Calculations on 4H-SiC with an AlNdO3 overlayer with r2SCAN with hybrid band edges (remark: a learned potential made the glass; 4f levels left out) yield a hole barrier of 2.125 eV. Calculations on ML bismuth oxyiodide on an yttrium(0001) electrode with r2SCAN+rVV10 with HSE06 band edges (remark: the sheet didn't stay whole; this method failed a lab check: a barrier's change between two contacts, against spectra) yield a hole barrier of 2.769 eV. Calculations on the crystalline Re3Ti/zirconia interface, with 4.5 O/nm² at the interface with r2SCAN with HSE06 band edges (remark: a learned potential made the glass; doubtful) yield a hole barrier of 3.767 eV. With r2SCAN with HSE06 band edges, we obtain for the ScW/zirconia interface (remark: a learned potential made the glass; doubtful) a hole barrier of 4.28 eV. With r2SCAN with HSE06 band edges, we obtain for the crystalline chromium/zirconia interface, with 7 O/nm² at the interface (remark: a learned potential made the glass; doubtful) a hole barrier of 3.367 eV. With r2SCAN with HSE06 band edges, we obtain for the Al3Co/silica interface (remark: a learned potential made the glass; doubtful) a hole barrier of 5.14 eV. With r2SCAN with HSE06 band edges, we obtain for the Cd3Ga/alumina interface (remark: a learned potential made the glass; doubtful) a hole barrier of 4.523 eV. With r2SCAN with HSE06 band edges, we obtain for the crystalline NiRe/alumina interface, with 4.5 O/nm² at the interface (remark: a learned potential made the glass; doubtful) a hole barrier of 3.118 eV. Calculations on the crystalline aluminum/hafnium silicate interface, with 2 O/nm² at the interface with r2SCAN with HSE06 band edges (remark: a learned potential made the glass; doubtful) yield a hole barrier of 4.864 eV. With r2SCAN with HSE06 band edges, we obtain for the Rh3Al/alumina interface (remark: a learned potential made the glass; doubtful) a hole barrier of 3.83 eV. Calculations on 4H-SiC with a Hf0.9Y0.1O1.67N0.19 overlayer with r2SCAN with hybrid band edges (remark: a learned potential made the glass) yield a hole barrier of 1.389 eV. With r2SCAN with hybrid band edges, we obtain for amorphous Al0.5B0.5O0.33N0.78 on GaN (remark: a learned potential made the glass) a hole barrier of -0.454 eV. With r2SCAN with HSE06 band edges, we obtain for Hf3Ir on amorphous SiO2 (remark: a learned potential made the glass; doubtful) a hole barrier of 5.597 eV. With r2SCAN with HSE06 band edges, we obtain for the NbTa/zirconia interface (remark: a learned potential made the glass; doubtful) a hole barrier of 4.07 eV. Calculations on 4H-SiC with a Hf0.6Ba0.4O1.6 overlayer with r2SCAN with hybrid band edges (remark: a learned potential made the glass) yield a hole barrier of 2.05 eV. Calculations on 4H-SiC with a B0.8Sc0.2O1.5 overlayer with r2SCAN with hybrid band edges (remark: a learned potential made the glass) yield a hole barrier of 2.785 eV. Calculations on the largely disordered BaTi/alumina interface, with 2 O/nm² at the interface with r2SCAN with HSE06 band edges (remark: a learned potential made the glass; doubtful) yield a hole barrier of 5.181 eV. With r2SCAN with HSE06 band edges, we obtain for the OsW/alumina interface (remark: a learned potential made the glass; doubtful) a hole barrier of 4.093 eV. Calculations on Bi2GeTe4(0001) contacted by Ir3Si(001) with r2SCAN+rVV10 with HSE06 band edges (remark: this method failed a lab check: a barrier's change between two metals on one substrate) yield a hole barrier of 0.648 eV. Calculations on gallium nitride with an Al0.7Ga0.3O1.5 overlayer with r2SCAN with hybrid band edges (remark: a learned potential made the glass) yield a hole barrier of 1.31 eV. Calculations on Pnnm PtGe2(010) on Pnma SnS(100) with r2SCAN+rVV10 with HSE06 band edges (remark: this method failed a lab check: a barrier's change between two metals on one substrate) yield a hole barrier of 0.78 eV. Calculations on gallium nitride with a Ca0.8Ta0.2O1.11N0.12 overlayer with r2SCAN with hybrid band edges (remark: a learned potential made the glass) yield a hole barrier of 0.511 eV. Calculations on amorphous Al0.9Nb0.1O1.6 on 4H-SiC with r2SCAN with hybrid band edges (remark: a learned potential made the glass) yield a hole barrier of 3.057 eV. Calculations on crystalline MoC on amorphous HfSiO4 with 2 O/nm² between them with r2SCAN with HSE06 band edges (remark: a learned potential made the glass; doubtful) yield a hole barrier of 4.339 eV.